Computed values

| formula | symmetry | theory | result |
|---|---|---|---|
| PuUCsO₆ | Imma, #74 | r²SCAN | absolute local spin moment on Pu including SOC 2.55 μB; net spin moment μS from a spin-orbit calculation 2.84 μB per formula unit |
| LiGeVTe₃ | P2₁/m, #11 | r2SCAN+rVV10 | absolute local spin moment on V including SOC 2.10 μB |
| Zn₃Au₂Mn | Cmmm, #65 | r²SCAN | absolute local spin moment on Mn including SOC 3.94 μB |
| PuSc₂FeO₈ | Cmmm, #65 | r2SCAN+U | absolute local spin moment on Fe including SOC 3.93 μB; absolute local spin moment on Pu including SOC 1.19 μB |
| NpTl₂O₂Cl₄ | C2/m, #12 | r2SCAN+rVV10 | absolute local spin moment on Np including SOC 0.75 μB; net spin moment μS from a spin-orbit calculation 0.93 μB per formula unit |
| Eu₂TlSe₃ | Immm, #71 | r2SCAN+rVV10 | absolute local spin moment on Eu including SOC 6.59 μB; absolute local spin moment on Se including SOC 0.11 μB; net spin moment μS from a spin-orbit calculation 12.97 μB per formula unit |
| Tl2U3Se6 | C2/m | r2SCAN+rVV10 | absolute local spin moment on U including SOC 2.29 μB |
| RbKPuO4 | Cmcm | r2SCAN+U | absolute local spin moment on Pu including SOC 1.68 μB; net spin moment μS from a spin-orbit calculation 1.85 μB per formula unit |
| CuPtNi | I4mm, #107 | r²SCAN | absolute local spin moment on Ni including SOC 0.75 μB; absolute local spin moment on Pt including SOC 0.19 μB; net spin moment μS from a spin-orbit calculation 0.91 μB per formula unit |
| NpRhTlSe₃ | Cmcm, #63 | r2SCAN+rVV10 | absolute local spin moment on Np including SOC 3.01 μB; net spin moment μS from a spin-orbit calculation 0.09 μB per formula unit |
| PuRb₂O₄ | I4/mmm, #139 | r2SCAN+U | absolute local spin moment on Pu including SOC 1.70 μB |
| Pt₂MnTa | P4/mmm, #123 | r²SCAN | absolute local spin moment on Ta including SOC 0.69 μB; absolute local spin moment on Mn including SOC 3.11 μB; net spin moment μS from a spin-orbit calculation 2.04 μB per formula unit |
| Hf₂CrLi₂S₆ | C2/m, #12 | r²SCAN | absolute local spin moment on Cr including SOC 3.32 μB |
| GdFrTe₂ | R-3m, #166 | r2SCAN+rVV10 | absolute local spin moment on Gd including SOC 7.00 μB |
| Ti3VPt12 | P4/mmm | r²SCAN | absolute local spin moment on V including SOC 1.82 μB; net spin moment μS from a spin-orbit calculation 1.87 μB per formula unit |
| Hf₂ScGe₂ | P4/mbm, #127 | r²SCAN | absolute local spin moment on Sc including SOC 0.00 μB; net spin moment μS from a spin-orbit calculation 0.00 μB per formula unit |
| PuBaLiO₃ | P2₁/m, #11 | r²SCAN | absolute local spin moment on Pu including SOC 4.12 μB |
| PuTl₂CsBr₆ | P2₁/c, #14 | r2SCAN+U | absolute local spin moment on Pu including SOC 4.64 μB; net spin moment μS from a spin-orbit calculation 4.85 μB per formula unit |
| AuPd₆Rh | P4/mmm, #123 | r²SCAN | absolute local spin moment on Rh including SOC 1.35 μB; net spin moment μS from a spin-orbit calculation 3.63 μB per formula unit |
| Sn₈MnLa₄ | Pmm2, #25 | r²SCAN | absolute local spin moment on Mn including SOC 3.82 μB |
| RbK2UF6 | R3 | r2SCAN+U | absolute local spin moment on U including SOC 2.36 μB; net spin moment μS from a spin-orbit calculation 2.90 μB per formula unit |
| Sn₄PtCo₂ | R-3m, #166 | r²SCAN | absolute local spin moment on Co including SOC 0.66 μB |
| FrCmSe4 | P4/nbm | r2SCAN+rVV10 | Cm-site μ_spin magnitude (incl. SO coupling) 6.63 μB |
| NpNaKBr₆ | P-31c, #163 | r2SCAN+U | absolute local spin moment on Np including SOC 2.84 μB; net spin moment μS from a spin-orbit calculation 2.88 μB per formula unit |